First-principles data

- CaScCr2O8 in No. 119: r²SCAN+U unit-cell volume 297.1 Å³, number of formula units Z 2, volume per atom 12.38 Å³